Computed values

hexagonal CuGaSSe in P-6m2 was studied in PBE+D3(BJ), where its cell volume V (Z = 2) equals 161.5 Å³.
Within r2SCAN meta-GGA, tetragonal La5ZnGa2 in I4/mcm is found to have a cell volume V (Z = 4) of 958.4 Å³ and a volume per atom of 29.95 Å³.
alpha-tin was studied in AM05, where its cell volume V (8 atoms) equals 282.4 Å³.
Within r2SCAN meta-GGA, Cu10Au2In3Bi in Pmmm is found to have a cell volume V (Z = 1) of 243.1 Å³.